Simulation summary

We ran r2SCAN meta-GGA on Cs2Rb2AuBr2Cl (space group P2/m) and found that its volume of the unit cell is 352.4 Å³, its number of formula units Z is 1 and its volume per atom is 44.06 Å³. We ran revPBE+D3 on Na3Sn2ClF6 (space group R-3c) and found that its volume of the unit cell (hexagonal axes, 72 atoms) is 1254 Å³ and its volume per atom is 17.42 Å³. When Ca4PbTe5 (space group I4/mmm) is calculated with PET-MAD-S 1.6 (machine-learned potential), the conventional cell volume (Z = 2) is 661.4 Å³ and the volume per atom is 33.07 Å³. We ran DFT (PBEsol) on Ba2ZrSnO6 (space group Fm-3m) and found that its cell volume V (40 atoms) is 572.0 Å³. When Zr2PtGe2 (space group C2/m) is calculated with SevenNet-0 (machine-learned potential), the unit cell volume (20 atoms) is 369.9 Å³. We ran rVV10 on Sn3Ge2S2Se8 (space group Cm) and found that its unit cell volume (30 atoms) is 750.8 Å³. When NaInSe2 (space group R-3m) is calculated with DFT (PBE), the unit-cell volume (hexagonal axes, Z = 3) is 303.0 Å³. When TiSiC2 (space group R3m) is calculated with DFT-LDA, the volume of the conventional unit cell (hexagonal axes) is 136.0 Å³, the number of atoms in the cell is 12 and the volume per atom is 11.33 Å³. When K2LiNbO4 (space group P21/c) is calculated with HSE06 hybrid DFT, the cell volume (32 atoms) is 576.0 Å³. When A15 V3Ir (space group Pm-3n) is calculated with HSE06 hybrid DFT, the unit-cell volume is 105.8 Å³ and the number of atoms in the cell is 8. We ran r2SCAN meta-GGA on Ni2Si (space group Pnma) and found that its conventional cell volume is 127.8 Å³ and its number of formula units Z is 4. We ran MACE-MPA-0 (machine-learned potential) on MnFeGe2 (space group P4/mmm) and found that its unit cell volume (4 atoms) is 48.58 Å³. We ran SevenNet-0+D3(BJ) (machine-learned potential) on Ca12Si3GeO4 (space group Pmm2) and found that its volume of the conventional unit cell is 407.4 Å³ and its number of formula units Z is 1. We ran PET-MAD-S 1.6 (machine-learned potential) on Mg2ZnSSe2 (space group P3m1) and found that its volume of the unit cell is 287.4 Å³, its number of atoms in the cell is 12 and its volume per atom is 23.95 Å³. We ran r2SCAN meta-GGA on Mg3HfIr4 (space group P4/mmm) and found that its cell volume is 122.7 Å³ and its number of atoms in the cell is 8. When PaGeV2O8 (space group Cmm2) is calculated with r2SCAN+U, the unit cell volume is 266.9 Å³ and the number of atoms in the cell is 24.